Calculated properties

Within r²SCAN, CsBiNb₂O₇ (Pmc2₁) (remark: signs depend on the cell's orientation) is found to have an e15 coefficient of 0.05 C m⁻², an e24 coefficient of 2.31 C m⁻², an e31 coefficient of 0.26 C m⁻², an e32 coefficient of 1.17 C m⁻² and an e33 coefficient of 1.66 C m⁻².
Mg₂ZnTeO₆ (R3) was studied in r²SCAN (remark: signs depend on the cell's orientation), where its e11 coefficient equals -0.27 C m⁻², its e14 coefficient equals 0.12 C m⁻², its e15 coefficient equals 0.44 C m⁻², its e22 coefficient equals 0.26 C m⁻², its e31 coefficient equals 0.57 C m⁻² and its e33 coefficient equals 1.05 C m⁻².